[HSE06] Li2CuSb (F-43m): calculated smallest direct gap = 1.93 eV, calculated energy gap including spin-orbit interaction = 0.75 eV
[HSE06] orthorhombic La2TiO5: calculated smallest direct gap = 5.33 eV, calculated energy gap including spin-orbit interaction = 5.19 eV, mass per unit volume = 5.47 g/cm3, E_compound − E_competing phases = -38 meV per atom [lab value: density = 5.5 g/cm³]